Calculated properties

Task: estimate the PBEsol+DMFT result for Hf6NiGa2 in P-62m.
Answer: electronic heat capacity coefficient γ 23.148 mJ/(mol K²)

Task: estimate the PBEsol+DMFT result for MoRu2Si in P4/mmm.
Answer: electronic heat capacity coefficient γ 6.008 mJ/(mol K²)

Task: estimate the PBEsol+DMFT result for Co₃Ni₂ in No. 123.
Answer: electronic heat capacity coefficient γ 83.85 mJ/(mol K²)

Task: estimate the PBEsol+DMFT result for a (110) film of NiSe (about 9 Å thick, with S for the outermost Se).
Answer: electronic heat capacity coefficient γ 15.562 mJ/(mol K²)

Task: estimate the PBEsol+DMFT result for Hf₄TiZn₅ in No. 123.
Answer: electronic heat capacity coefficient γ 6.53 mJ/(mol K²)

Q: What does PBEsol+DMFT give for Pd₄Cd₃ in No. 148 (on the lattice of Pd4In3)?
A: The electronic heat capacity coefficient γ is 6.839 mJ/(mol K²).

Q: What does PBEsol+DMFT give for RuFeZn₄ in No. 47?
A: The electronic heat capacity coefficient γ is 50.538 mJ/(mol K²).

Q: What does PBEsol+DMFT give for the (110) face of Pt₃Ni₂Au in No. 123 (7.7 Å film)?
A: The electronic heat capacity coefficient γ is 51.048 mJ/(mol K²).

Q: What does PBEsol+DMFT give for the (112̄0) face of RuTlTeO₆ in No. 149 (10.5 Å film)?
A: The electronic heat capacity coefficient γ is 16.983 mJ/(mol K²).

Task: estimate the PBEsol+DMFT result for VRh₇ in No. 225.
Answer: electronic heat capacity coefficient γ 23.144 mJ/(mol K²)

Q: What does PBEsol+DMFT give for TiCoSi in No. 129 (at 15 GPa)?
A: The electronic heat capacity coefficient γ is 7.092 mJ/(mol K²).

Q: What does PBEsol+DMFT give for Hf₅MnRh₄ in No. 123?
A: The electronic heat capacity coefficient γ is 19.40 mJ/(mol K²).

Q: What does PBEsol+DMFT give for MoP₂ in No. 36 (-1.5% uniaxial strain along [100])?
A: The electronic heat capacity coefficient γ is 1.377 mJ/(mol K²).

Task: estimate the PBEsol+DMFT result for Cu3Au-type TiPt₃.
Answer: electronic heat capacity coefficient γ 2.952 mJ/(mol K²)

Task: estimate the PBEsol+DMFT result for ZrV₂C₂ in No. 71 (on the lattice of ZrNb2C2).
Answer: electronic heat capacity coefficient γ 6.600 mJ/(mol K²)

Q: What does PBEsol+DMFT give for CrN in No. 187?
A: The electronic heat capacity coefficient γ is 5.474 mJ/(mol K²).

Experimentally, Pt0.5Ni0.5 (alloy, disordered fcc, Fm-3m) has a Sommerfeld coefficient of 12.81 mJ/(mol K²) (polycrystal, disordered, low-temperature specific heat).
Q: What does PBEsol+DMFT give for CuAu-type NiPt?
A: The electronic heat capacity coefficient γ is 13.638 mJ/(mol K²).

Q: What does PBEsol+DMFT give for V3Ru2Fe2 in R-3m?
A: The electronic heat capacity coefficient γ is 52.241 mJ/(mol K²).

Q: What does PBEsol+DMFT give for ScCu₂O₄ in No. 88?
A: The electronic heat capacity coefficient γ is 28.021 mJ/(mol K²).

Q: What does PBEsol+DMFT give for Y₂CoCuC in No. 123?
A: The electronic heat capacity coefficient γ is 5.755 mJ/(mol K²).

Task: estimate the PBEsol+DMFT result for MnGaAl₃ in No. 74 (+1.5% biaxial strain in the (001) plane).
Answer: electronic heat capacity coefficient γ 12.055 mJ/(mol K²)

Task: estimate the PBEsol+DMFT result for cubic TiAl₃.
Answer: electronic heat capacity coefficient γ 6.072 mJ/(mol K²)

Q: What does PBEsol+DMFT give for CaRhSn5 in P4/mmm?
A: The electronic heat capacity coefficient γ is 5.761 mJ/(mol K²).

Task: estimate the PBEsol+DMFT result for RuPt₂AgAl₂ in No. 115.
Answer: electronic heat capacity coefficient γ 10.002 mJ/(mol K²)